DFT results

Ba$_2$PbPuS$_5$ in Cmc2$_1$; r2SCAN+rVV10; ΔE$_f$: -1.80 eV per atom
Y$_4$N$_2$S$_3$ in Pnnm; r²SCAN; bulk elastic modulus: 75 GPa
Y$_2$Pt$_2$In in Cmmm; r²SCAN; reflectivity at 450 nm: 44 %; reflectivity at 550 nm: 50 %; reflectivity at 633 nm: 52 %; reflectivity at 650 nm: 52 %
Cu6IrO8Br in Fm-3m; r²SCAN; Pugh's ductility index (B/G): 2.70; speed of longitudinal sound waves: 6.13 km s⁻¹; transverse wave speed c$_T$: 3.05 km s⁻¹; average sound velocity: 3.42 km s⁻¹; T$_{Debye}$: 450 K; κ$_{ph}$,min: 1.3 W/(m·K)
Ca2PbNpO6 in R3; r²SCAN; electron effective mass m$_n$* (density of states): 29 m_e; effective density of states in the conduction band at 300 K: 3.9e+21 cm^-3; separation between the lowest conduction band and the next one of the same spin: 0.00 eV; hole effective mass m$_p$*: 19 m_e; valence-band density-of-states effective mass: 8.9 m_e; 300 K effective density of valence-band states N$_V$: 6.6e+20 cm^-3
Y$_2$Se$_3$ (yttrium(III) selenide) in C2/m; PET-OMat-S (machine-learned potential); min. optical phonon freq. at Γ (imag. as negative): 71.93 1/cm
Cu4Al in P213; r²SCAN; resistivity temperature coefficient α at 300 K: 0.36 % per K; 77 K resistivity: 2.8 μΩ-cm; resistivity of a 8 nm nanowire along the most favorable of the three axes at 300 K: 37 μΩ-cm; current-weighted electron mean free path at 300 K: 12 nm; Drude relaxation time at 300 K: 18 fs; carrier thermal conductivity at 300 K according to the Wiedemann–Franz law: 43 W/(m·K)
a-Al$_{0.51}$Ti$_{0.49}$O$_{1.745}$; r2SCAN+rVV10 (remark: a learned potential made the glass); density (d): 3.582 g cm⁻³; Young's modulus: 144.758 GPa; average cation CN: 5.127; mean nearest-neighbour bond distance: 1.883 Å; energy of formation from the elements: -3.247 eV per atom
P6$_3$/mmc Co (10-10) with a P6/mmm YSi$_2$ (10-10) overlayer; r2SCAN+rVV10; work of separation (WoS): 3.45 J/m^2; minimum atom–atom distance between film and substrate: 2.24 Å; work function of the film minus that of the substrate: -0.20 eV
NiRh$_2$Ir in I4/mmm; r²SCAN (remark: metallic, and in good metals electrons carry most of the heat); Pugh's ductility index (B/G): 1.83; speed of longitudinal sound waves: 5.81 km s⁻¹; transverse wave speed c$_T$: 3.27 km s⁻¹; average sound velocity: 3.63 km s⁻¹; T$_{Debye}$: 459 K; κ$_{ph}$,min: 1.2 W/(m·K)
MnRh8Pt2 in C2/m; r²SCAN; size of the spin moment per manganese atom with spin-orbit interaction included: 3.70 μB
Mn$_2$IrO$_6$ in P-42$_1$m; r2SCAN+U; ΔE$_f$: -1.57 eV per atom
Sc$_2$RuZn$_3$ (21-30) surface in P6$_3$/mmc; r²SCAN; surface energy σ: 1.47 J/m^2
ZrSi$_{64}$ in P-43m; r²SCAN; magnetisation μ$_{0M}$: 0.019 T; spin polarisation at the Fermi level: -63 %
DyMn$_2$O$_5$ in Pbam; r2SCAN+U; m$_h$* along c: 4.3 m_e; hole effective mass along a: 4.3 m_e
RbBa2MnCl8 in P-1; r2SCAN+U+rVV10; Rb 4p electron count per atom (filled states): 6.0; VBM-referenced center of mass of the occupied Rb 4p partial DOS: -8.93 eV; Ba 5p electron count per atom (filled states): 6.0; VBM-referenced center of mass of the occupied Ba 5p partial DOS: -10.89 eV; Mn 3d electron count per atom (filled states): 5.1; VBM-referenced center of mass of the occupied Mn 3d partial DOS: -3.86 eV
a-Ta$_{0.52}$Ti$_{0.28}$Nb$_{0.2}$O$_{2.36}$; r²SCAN (remark: a learned potential made the glass); static relative permittivity ε$_r$: 21.877
CuAg$_9$ in Cmmm; r²SCAN; average Bader charge of Cu: 0.13 e; average Bader charge of Ag: -0.01 e
MgCuAu14 in #123; r²SCAN; stiffness coefficient c$_{11}$: 192 GPa; stiffness coefficient c$_{12}$: 117 GPa; stiffness coefficient c$_{13}$: 136 GPa; stiffness coefficient c$_{33}$: 167 GPa; stiffness coefficient c$_{44}$: 24.6 GPa; stiffness coefficient c$_{66}$: 9.2 GPa
Ag$_2$PuBr$_6$ in P2$_1$/c; r2SCAN+rVV10; average volume per atom: 28.7 Å³/atom
BaRh4Se8 in C2/m; r2SCAN + spin-orbit coupling; VB spin splitting: 0.00 meV; valence-band spin-splitting coefficient α: 0.00 eV Å; spin splitting of the conduction band: 0.00 meV; coefficient α of the linear-in-k spin splitting in the conduction band: 0.00 eV Å
ErAu4 in I4/m; r²SCAN; absorption cross section per particle volume (C$_{abs}$/V) for a small sphere immersed in water, 400 to 700 nm: 17 μm²/μm³; absorption cross section per particle volume (C$_{abs}$/V) for a small sphere immersed in water, 700 to 1350 nm: 4.3 μm²/μm³
Cs$_2$UO$_2$(NO$_3$)$_4$ in P2$_1$/c; HSE06; theoretical minimum direct band gap: 4.04 eV; theoretical band gap with SOC: 3.84 eV
Sr$_3$Al$_2$As$_4$ (1 1 0) surface in C2/c, AlAs-terminated, with Sr beneath, from the bulk band edges; HSE06; surface ionization potential: 3.91 eV